First-principles data

| Compound | Symmetry | Method | Result |
|---|---|---|---|
| rhombohedral Ga4Cu2Sc | R-3m, rhombohedral | r2SCAN+SOC | volume of the conventional unit cell (hexagonal axes, Z = 3) 330.5 Å³ |
| cubic Al3ZnSc4 | Im-3m, cubic | r²SCAN | volume of the conventional unit cell (16 atoms) 304.8 Å³; volume per atom 19.05 Å³ |